Computed values

* orthorhombic Na₅SbS₄Cl₂ (No. 38): r²SCAN+rVV10 unit cell volume 604.1 Å³, number of formula units Z 2
* W3O8Cl2 (P6): r2SCAN meta-GGA cell volume V (Z = 6) 1831 Å³
* orthorhombic Na₂CuAs (No. 63): r2SCAN meta-GGA unit cell volume (16 atoms) 331.2 Å³
* rhombohedral PbCdS₂ (No. 166): TPSS unit cell volume (hexagonal axes) 281.4 Å³, number of formula units Z 3
* orthorhombic SrLuCuS₃ (No. 63): r²SCAN+SOC unit-cell volume (Z = 4) 504.7 Å³
* orthorhombic LaTaO₄ (No. 61): HSEsol volume of the unit cell 649.0 Å³, number of formula units Z 8
* Zn3Mo2N4 (P-3m1): r2SCAN meta-GGA unit cell volume (9 atoms) 95.58 Å³, volume per atom 10.62 Å³
* trigonal ordered Ba₀.₅Sr₀.₅LiP (No. 164): r2SCAN meta-GGA cell volume (6 atoms) 142.8 Å³
* orthorhombic InAlN₂ (No. 33): r2SCAN meta-GGA conventional cell volume 203.7 Å³, number of formula units Z 4, volume per atom 12.73 Å³
* Hf2Zr4CoIn2 (Amm2): BEEF-vdW volume of the conventional unit cell 386.6 Å³, number of formula units Z 2
* monoclinic SrBiO₂Br (No. 12): DFT (PBE) unit cell volume 442.6 Å³, number of formula units Z 4
* Ta2NbWC3 (R3m): DFT (PBEsol) unit cell volume (hexagonal axes) 248.6 Å³, number of atoms in the cell 21, volume per atom 11.84 Å³